CoPtO4 (space group Fdd2) by r2SCAN+U => μ_0M 0.20 T, electron spin polarisation at ε_F -97 %
Mg2RuGa3 (space group P63/mmc) by r2SCAN meta-GGA => μ_0M 0.054 T, electron spin polarisation at ε_F 0.0 %